NaPu(SO4)2 [I-4] by r²SCAN → on-site magnetic moment m_Pu 4.54 μ_B
a-Se$_{44}$Te$_{37}$Ge$_{19}$ by r²SCAN (remark: a learned potential made the glass) → zero-frequency dielectric constant 16.556
orthorhombic Cu$_2$InGaO$_4$ [Pnnm, no. 58] by PBEsol → Debye temperature from elastic constants 397.6 K
cubic zinc selenide (ZnSe) [Fm$\bar{3}$m, no. 225], electrons by r2SCAN with spin–orbit coupling (remark: The undoped crystal's own electrons and holes change the coefficient by 10 μV/K or more up to 10²⁰ per cm³ at 300 K, up to 10²⁰ at 600 K and up to 10²¹ at 900 K, and the second set's often at heavier doping and lower temperature too. Those values, of which some even have their sign reversed, hang on the overlap, and on giving electrons and holes the same relaxation time. r2SCAN can close a real gap. HSE06 gives these bands no gap) → peak τ-scaled power factor σS²/τ at room temperature 2.0 ×10¹⁰ W/(m K² s), peak τ-scaled power factor σS²/τ at 600 K 4.0 ×10¹⁰ W/(m K² s), peak τ-scaled power factor σS²/τ at 900 K 3.5 ×10¹⁰ W/(m K² s)